When Ba5Bi2O10 [Cc, monoclinic] is calculated with r2SCAN, the largest clamped film e31f is 0.23 C/m² and the largest harvesting figure is 0.31 GPa.